Calculated properties

r²SCAN run on intermetallic Nb10Ga3Sn3 (Fmm2) finished: states at Fermi level with spin-orbit coupling = 0.64 per eV per atom
r²SCAN run on tantalum arsenide Ta2As (Pnnm) finished: states at Fermi level with spin-orbit coupling = 0.39 per eV per atom
r²SCAN run on Ti3W3B4 (Amm2) finished: states at Fermi level with spin-orbit coupling = 0.31 per eV per atom, cohesive energy with spin-orbit coupling = 6.80 eV/atom
r²SCAN run on Ti2PdSb (P4/mmm) finished: states at Fermi level with spin-orbit coupling = 0.38 per eV per atom
r²SCAN run on Sr2RuTaO6 (C2/m) finished: states at Fermi level with spin-orbit coupling = 0.29 per eV per atom
r²SCAN run on Ta3Cr (P4/mmm) finished: states at Fermi level with spin-orbit coupling = 1.06 per eV per atom, cohesive energy with spin-orbit coupling = 6.44 eV/atom
r²SCAN run on intermetallic Sc3Pd2Au3 (P-62m) finished: states at Fermi level with spin-orbit coupling = 0.68 per eV per atom
r²SCAN run on intermetallic V4MoSn (Cmmm) finished: states at Fermi level with spin-orbit coupling = 0.80 per eV per atom